Simulation summary

In₃GaTe₂SeS in Cm; rVV10; unit cell volume: 518.3 Å³; number of formula units Z: 2; volume per atom: 32.39 Å³
Ti₂Rh₂AsP in P4̄m2; hybrid DFT (HSE06); unit cell volume: 95.74 Å³; number of formula units Z: 1
CdZnSi₂O₆ in R3; MACE-MPA-0 (machine-learned potential); unit cell volume (hexagonal axes): 321.5 Å³; number of formula units Z: 3
CV₂ in P3̄m1; GFN1-xTB (tight binding); unit cell volume (Z = 1): 32.29 Å³
Cd₂Mn₂O₇ in Fd3̄m; WC; unit cell volume (Z = 8): 938.0 Å³
MgZn₂Te₃ in P3m1; PET-OMAD-S (machine-learned potential); unit cell volume (6 atoms): 178.1 Å³
Ba₃Pt₃Si in P6̄2m; DFT (r2SCAN); unit cell volume (Z = 1): 220.6 Å³
cubic sodium tungsten bronze (NaWO₃); DFT (r2SCAN); unit cell volume: 58.25 Å³; number of atoms in the cell: 5; volume per atom: 11.65 Å³
GaVO4 in Pnc2; DFT (r2SCAN); unit cell volume (12 atoms): 117.1 Å³
HfPd₂Si in P6₃/mmc; DFT-PBEsol; unit cell volume: 127.9 Å³; number of atoms in the cell: 8
LaRh2Si2N in I4/mmm; DFT (r2SCAN); unit cell volume: 190.2 Å³; number of atoms in the cell: 12
AuSbSe₂ in R3̄m; GAM; unit cell volume (hexagonal axes, Z = 3): 310.8 Å³
Mg₃CdSn₂Se₆ in P4mm; r²SCAN+rVV10; unit cell volume: 332.4 Å³; number of formula units Z: 1
YSc3In2N6 in P2/m; DFT (r2SCAN); unit cell volume (Z = 1): 148.2 Å³
Mg₂Co₃O₈ in P1̄; r²SCAN+U; unit cell volume (13 atoms): 125.8 Å³
Y₄Ir₃Pd in P4/mmm; r²SCAN+SOC; unit cell volume (8 atoms): 162.1 Å³
YZn₂ in Imma; DFT (r2SCAN); unit cell volume (Z = 4): 236.6 Å³
BaCuZnSn in R3m; DFT-PBEsol; unit cell volume (hexagonal axes, Z = 3): 301.2 Å³; volume per atom: 25.10 Å³
Cd₄Zn₃S₆Se in R3m; DFT-PBEsol; unit cell volume (hexagonal axes): 953.4 Å³; number of formula units Z: 3; volume per atom: 22.70 Å³
MnInF5 in Immm; r²SCAN+U; unit cell volume: 217.1 Å³; number of atoms in the cell: 14
Chevrel-type CdMo₆Se₈; DFT (r2SCAN); unit cell volume (hexagonal axes): 945.5 Å³; number of formula units Z: 3; volume per atom: 21.01 Å³
PdSi (palladium monosilicide) in P2₁3; DFT-PBE; unit cell volume (8 atoms): 116.9 Å³
Er2TeS in R-3m; PET-OMat-S (machine-learned potential); unit cell volume (hexagonal axes): 291.2 Å³; number of formula units Z: 3
NaBa₂Nb₅O₁₅ (BNN) in P4bm; DFT (r2SCAN); unit cell volume: 631.1 Å³; number of formula units Z: 2; volume per atom: 13.72 Å³